{"formula": "Mg2AuZn3", "sg": "Fmmm", "xc": "r2SCAN meta-GGA", "average partial charge on magnesium by Bader partitioning [e]": 1.60, "average partial charge on gold by Bader partitioning [e]": -1.71, "average partial charge on zinc by Bader partitioning [e]": -0.50}
{"formula": "Tb3ReB7", "sg": "Cmcm", "xc": "r2SCAN meta-GGA", "Tb 5d partial density of states at the Fermi level per eV per Tb atom": 0.42, "Re 5d partial density of states at the Fermi level per eV per Re atom": 1.04, "B 2p partial density of states at the Fermi level per eV per B atom": 0.14}
{"formula": "HfNbMo4", "sg": "Cmmm", "xc": "r2SCAN meta-GGA", "Hf 5d partial density of states at the Fermi level per eV per Hf atom": 0.39, "Nb 4d partial density of states at the Fermi level per eV per Nb atom": 0.44, "Mo 4d partial density of states at the Fermi level per eV per Mo atom": 0.36}
{"formula": "monoclinic C₁₂H₂₂N₂O₃S", "sg": "Pc, no. 7", "xc": "r2SCAN+rVV10", "average partial charge on carbon by Bader partitioning [e]": 0.06, "average partial charge on hydrogen by Bader partitioning [e]": 0.12, "average partial charge on oxygen by Bader partitioning [e]": -1.42, "average partial charge on nitrogen by Bader partitioning [e]": -1.21, "average partial charge on sulfur by Bader partitioning [e]": 3.37}
{"formula": "hexagonal Li₃N", "sg": "P6/mmm, no. 191", "case": "biaxially strained by +1.2% in the (0001) plane", "xc": "GGA-PBEsol", "remark": "doubtful", "lowest ω_opt(Γ) (< 0 if imaginary) [cm^-1]": -75.51, "one-third of the trace of the high-frequency dielectric tensor": 5.981, "mean long-wavelength refractive index": 2.446, "experimental value": "unstrained Li3N (P6/mmm): refractive index = 2.12 (at 589 nm, only one index listed)"}
{"formula": "CuAgSi4N6", "sg": "P-6m2", "xc": "GAM", "remark": "doubtful", "conduction-band effective mass [m0]": 0.42}
{"formula": "hexagonal CsRbLa₂O₄", "sg": "P6̄m2, no. 187", "xc": "r2SCAN meta-GGA", "mean atomic volume [Å³ per atom]": 20}
{"formula": "NaLiCu2S2", "sg": "Imm2", "xc": "DFT-LDA", "remark": "doubtful: it includes the strain energy of another functional's geometry", "energy relative to the composition-weighted average of NaCuS and LiCuS in their P63/mmc forms [meV per atom]": 17.91}
{"formula": "monoclinic Ca₇Mg₂N₆", "sg": "C2/m, no. 12", "xc": "r2SCAN meta-GGA", "C44 [GPa]": 54.0, "C55 [GPa]": 69.9, "C66 [GPa]": 62.9, "C15 [GPa]": 11.4, "C25 [GPa]": 27.1, "C35 [GPa]": -4.0}
{"formula": "monoclinic La₂MgMnO₆", "sg": "C2/m, no. 12", "xc": "r2SCAN+U", "nearest-neighbour Mn–O distance [Å]": 1.90, "nearest-neighbour Mg–O distance [Å]": 2.03, "nearest-neighbour La–O distance [Å]": 2.41}
{"formula": "Sr7Mo4O19", "sg": "C2/m", "xc": "r2SCANh", "total magnetic moment per atom [Bohr magnetons per atom]": 0.0}
{"formula": "orthorhombic ZrO₂", "sg": "Pca2₁, no. 29", "xc": "r2SCAN meta-GGA", "bulk modulus K [GPa]": 205, "experimental value": "ZrO2 (phase not stated): bulk modulus = 212 GPa"}
{"formula": "Aurivillius-phase Bi₂W₂O₉", "sg": "Pbcn, no. 60", "case": "Hᵢ", "xc": "HSE06 hybrid DFT", "remark": "further charges may be stable", "ε(1+/1-) − E_v [eV]": 3.07, "E_c − ε(1+/1-) [eV]": 0.49}
{"formula": "Na3TlY2O6", "sg": "C2/m", "xc": "HSE06 hybrid DFT", "theoretical minimum direct band gap [eV]": 3.49, "theoretical energy gap including spin-orbit interaction [eV]": 3.36, "theoretical SOC-corrected minimum direct gap [eV]": 3.48}
{"formula": "triclinic C₁₇H₁₄ClNO₅", "sg": "P1̄, no. 2", "xc": "HSE06 hybrid DFT", "theoretical VBM–CBM gap [eV]": 3.2}
{"formula": "cubic MgHg₃Te₄", "sg": "P4̄3m, no. 215", "case": "Te_Hg", "xc": "r2SCAN+rVV10 with HSE06 band edges", "ZPL position for electron capture by a center of charge +1 [eV]": 0.46, "d_FC (electron capture, initial charge state +1) [eV]": 0.50, "average vibrational quantum for electron capture by a centre of charge +1 [meV]": 13, "classical CC-diagram barrier to nonradiative electron trapping by a defect of charge +1 [eV]": 0.00}
{"formula": "orthorhombic MgB₂C₂", "sg": "Pnnm, no. 58", "case": "holes", "xc": "r2SCAN with spin–orbit coupling", "Seebeck coefficient (1e+18 cm⁻³ doping, 900 K) [uV/K]": 684, "Seebeck coefficient (1e+19 cm⁻³ doping, 900 K) [uV/K]": 487, "Seebeck coefficient (1e+20 cm⁻³ doping, 900 K) [uV/K]": 298, "Seebeck coefficient (1e+21 cm⁻³ doping, 900 K) [uV/K]": 154}
{"formula": "trigonal MgGeSnS₃", "sg": "P3m1, no. 156", "xc": "GGA-PBEsol", "ΔH_f [eV/atom]": -0.7}
{"formula": "rhombohedral BiFe(BO₃)₂", "sg": "R3̄, no. 148", "xc": "r2SCAN+U", "average on-site force constant of Bi [N/m]": 151, "average on-site force constant of Fe [N/m]": 238, "average on-site force constant of B [N/m]": 598, "average on-site force constant of O [N/m]": 306}
{"formula": "orthorhombic Sr₂Pd₅Pt₅", "sg": "Pmmm, no. 47", "xc": "r2SCAN meta-GGA", "C44 [GPa]": 60.6, "C55 [GPa]": 59.8, "C66 [GPa]": 66.1}
{"formula": "hexagonal ScPdSn", "sg": "P6̄2m, no. 189", "xc": "MS2", "theoretical VBM–CBM gap [eV]": 0.0}
{"formula": "SmBi2O4Br", "sg": "P4/mmm", "case": "at 300 K", "xc": "r2SCAN meta-GGA", "upper cut-off frequency enclosing 50% of the integrated spectral thermal conductivity κ(ω) for 100 nm grains [cm^-1]": 68, "upper cut-off frequency enclosing 90% of the integrated spectral thermal conductivity κ(ω) for 100 nm grains [cm^-1]": 313}
{"formula": "ZnSO3", "sg": "Pnma", "xc": "r2SCAN meta-GGA", "total magnetic moment per atom [Bohr magnetons per atom]": 0.0}
{"formula": "tetragonal Sr₂Au₇Bi", "sg": "P4̄m2, no. 115", "xc": "r2SCAN meta-GGA", "interband contribution to ε_2 at 3 eV": 7.5, "interband contribution to ε_2 at 5 eV": 6.1}